DFT results

Task: estimate the r²SCAN result for FeAl<sub>3</sub> (P4<sub>2</sub>/mnm) (600 K).
Answer: κ<sub>ph</sub> ∥ a 4.7 W/m-K, κ<sub>ph</sub> ∥ b 4.7 W/m-K and κ<sub>ph</sub> ∥ c 3.6 W/m-K

Q: What does r2SCAN with HSE06 band edges give for a Sr vacancy in SrCa<sub>5</sub>S<sub>6</sub> (C2/m)?
A: The number of singly occupied orbitals in the +2 charge state is 0.00, the number of singly occupied orbitals in the -1 charge state is 1 and the number of singly occupied orbitals in the -2 charge state is 0.00.